{"formula": "calcium palladium antimonide (Ca₃Pd₂Sb₄)", "sg": "C2/m, no. 12", "xc": "r2SCAN+rVV10", "ε″ (interband, 0.5 eV)": 26, "ε″ (interband, 0.75 eV)": 21, "ε″ (interband, 1 eV)": 20, "ε″ (interband, 1.25 eV)": 19, "ε″ (interband, 1.5 eV)": 16, "ε″ (interband, 2 eV)": 15}
{"formula": "intermetallic Y₂Ni₄GaSn₃", "sg": "P4̄m2, no. 115", "xc": "r2SCAN meta-GGA", "ε″ (interband, 3 eV)": 9.5, "ε″ (interband, 5 eV)": 8.7}